{"formula": "BaSrHf₂O₆", "sg": "No. 160", "xc": "DFT (PBEsol)", "unit cell volume (hexagonal axes, 30 atoms) [Å³]": 423.6}
{"formula": "YThAu₂AlSn", "sg": "No. 115", "xc": "HSEsol", "unit cell volume [Å³]": 148.9, "number of formula units Z": 1, "volume per atom [Å³]": 24.81}
{"formula": "RbTiH₄", "sg": "No. 123", "xc": "DFT (r2SCAN)", "unit cell volume (Z = 1) [Å³]": 87.00}
{"formula": "LaCu₂O₄", "sg": "No. 88", "xc": "DFT (r2SCAN)", "unit cell volume [Å³]": 336.8, "number of formula units Z": 4}
{"formula": "BaAsO₃", "sg": "No. 225", "xc": "MACE-MPA-0+D3(BJ) (machine-learned potential)", "unit cell volume (Z = 8) [Å³]": 538.9}
{"formula": "Ac₂In(SH)S₄", "sg": "No. 36", "xc": "DFT (r2SCAN)", "unit cell volume [Å³]": 852.5, "number of atoms in the cell": 36}
{"formula": "In₃BSb₄", "sg": "No. 123", "xc": "DFT (PBEsol)", "unit cell volume [Å³]": 204.0, "number of atoms in the cell": 8}
{"formula": "NiMo₂", "sg": "No. 139", "xc": "DFT (r2SCAN)", "unit cell volume [Å³]": 85.07, "number of atoms in the cell": 6, "volume per atom [Å³]": 14.18}
{"formula": "HgCdO₂", "sg": "No. 12", "xc": "HSE06+D3", "unit cell volume [Å³]": 120.5, "number of formula units Z": 2}
{"formula": "NiMoAs₂", "sg": "No. 194", "xc": "MACE-MPA-0 (machine-learned potential)", "unit cell volume [Å³]": 123.9, "number of formula units Z": 2, "volume per atom [Å³]": 15.49}
{"formula": "Ba₂PbSe₄", "sg": "No. 139", "xc": "DFT (r2SCAN)", "unit cell volume [Å³]": 477.1, "number of formula units Z": 2, "volume per atom [Å³]": 34.08}
{"formula": "SrGaSiH", "sg": "No. 156", "xc": "LAK", "unit cell volume [Å³]": 77.40, "number of atoms in the cell": 4, "volume per atom [Å³]": 19.35}
{"formula": "vacancy-ordered double perovskite K2TiCl6", "sg": "Fm-3m", "xc": "PET-MAD-S 1.6 (machine-learned potential)", "unit cell volume [Å³]": 946.3, "number of atoms in the cell": 36}
{"formula": "Sr₈Pd₂In", "sg": "No. 12", "xc": "DFT (r2SCAN)", "unit cell volume [Å³]": 851.8, "number of atoms in the cell": 22}
{"formula": "Mg₁₃ZnGe₁₄Sb₂₇P", "sg": "No. 1", "xc": "HSEsol", "unit cell volume [Å³]": 1678, "number of atoms in the cell": 56}
{"formula": "rutile SnO₂", "xc": "DFT (r2SCAN)", "unit cell volume (Z = 2) [Å³]": 72.50}